| Crystal | Symmetry | Theory | m*_DOS,h (HSE06) [m₀] |
|---|---|---|---|
| Al3AsS3 | P3m1, No. 156 | HSE06 with spin-orbit coupling where it matters, at 300 K | 0.99 |
| BaCdTe2 | I4/mcm, No. 140 | HSE06 with spin-orbit coupling where it matters, at 300 K | 0.49 |